DFT results

[PBE] ordered RuGe0.5Si0.5 (space group P21, monoclinic): unit cell volume (8 atoms) = 111.7 Å³
[r2SCAN] TaPd10Cu4 (space group I4/m, tetragonal): unit cell volume (30 atoms) = 426.0 Å³
[r2SCAN] rock salt VN (space group Fm-3m, cubic): unit cell volume = 69.23 Å³, number of formula units Z = 4, volume per atom = 8.653 Å³
[PBEsol] K2TlSbS3 (space group P213, cubic): unit cell volume = 817.9 Å³, number of atoms in the cell = 28
[MACE-MPA-0 (machine-learned potential)] MoAu8 (space group I4/mmm, tetragonal) (remark: doubtful: it relaxed to a cell whose proportions differ from the given one's by over 8%): unit cell volume (18 atoms) = 320.8 Å³
[LDA] Sn2BiTaO6 (space group Pmm2): unit cell volume (Z = 1) = 157.7 Å³, volume per atom = 15.77 Å³
[MACE-MPA-0 (machine-learned potential)] Sc4AsP2Se (space group P4/mmm, tetragonal): unit cell volume (Z = 1) = 156.1 Å³
[PBEsol] phenacite-type Ge3N4: unit cell volume (Z = 2) = 175.8 Å³, volume per atom = 12.55 Å³
[LDA] Sn2BiSbS5 (space group R3m, rhombohedral): unit cell volume (hexagonal axes, 27 atoms) = 652.4 Å³
[r2SCAN+rVV10] GdFe5Si3 (space group P4/mmm, tetragonal): unit cell volume = 122.7 Å³, number of atoms in the cell = 9
[PBEsol] Ta5W (space group Cmmm, orthorhombic): unit cell volume = 207.3 Å³, number of atoms in the cell = 12
[r2SCAN] Sr6RhZn2 (space group P21/c, monoclinic): unit cell volume (18 atoms) = 703.1 Å³